Task: estimate the mBEEF result for SiGeO$_4$ (C2/c) (remark: doubtful: it includes the strain energy of another functional's geometry).
Answer: formation energy referenced to the C2/c phases of SiO$_2$ and GeO$_2$ 12.65 meV atom⁻¹